orthorhombic PtSi(011)/hexagonal BN(0001) by r²SCAN+rVV10 (remark: this method failed a lab check: work of separation) → work of separation 0.35 J/m²
cubic LaSb(100)/rhombohedral MoS2(0001) by r²SCAN+rVV10 (remark: this method failed a lab check: work of separation) → work of separation 0.497 J/m²
cubic AlAs(111)A/β-BiF3(101) by r²SCAN+rVV10 → work of separation 1.45 J/m², shortest distance across 1.72 Å, interface dipole 0.10 eV
monoclinic SrSiO3(10-1)/cubic GeTe(111) by r²SCAN+rVV10 → work of separation 0.46 J/m², shortest distance across 1.97 Å, interface dipole -0.70 eV